- TiSe5 [P21/m]: r2SCAN+D4 net magnetic moment 0.00 μB/formula unit
- Li2Be2O3 [Cmc21]: r²SCAN net magnetic moment 0.00 μB/formula unit
- Mo2O8P [P212121]: r2SCAN+U (remark: the magnetic order is undecided) net magnetic moment 1.00 μB/formula unit
- Cr2Cu2Pb2S5Te [Pm]: HSE (remark: another spin order may be lower) net magnetic moment 6.0 μB/formula unit